- Zn₀.₆₂₅Cd₀.₃₇₅Se₀.₃₁₂₅Te₀.₆₈₇₅/InP₀.₆₈₇₅Sb₀.₃₁₂₅ (substrate: GaSb(110)): HSE06 with spin–orbit coupling band offset VBM(Zn₀.₆₂₅Cd₀.₃₇₅Se₀.₃₁₂₅Te₀.₆₈₇₅) − VBM(InP₀.₆₈₇₅Sb₀.₃₁₂₅) -0.369 eV, theoretical energy gap of Zn₀.₆₂₅Cd₀.₃₇₅Se₀.₃₁₂₅Te₀.₆₈₇₅ 1.459 eV
- V₂MgCu₂O₈ [C2/m]: r²SCAN+U Curie-Weiss temperature θCW 9.5 K
- Ni₅YB₂ [Immm]: r2SCAN EFG Vzz (Y) 2.20 ×10²¹ V/m², asymmetry parameter of the electric field gradient at Y 0.12, EFG Vzz (B) 0.47 ×10²¹ V/m², asymmetry parameter of the electric field gradient at B 0.04, magnitude of the B quadrupole coupling constant 0.462 MHz, highest zero-field quadrupole resonance frequency of the B nuclei 0.231 MHz
- MgBaPF [P4/nmm], temperature: 300 K: r2SCAN median group velocity of heat-carrying phonons along the direction of highest thermal conductivity 1.7 km s⁻¹, κ-weighted median phonon lifetime for transport along the most conductive direction 7.8 ps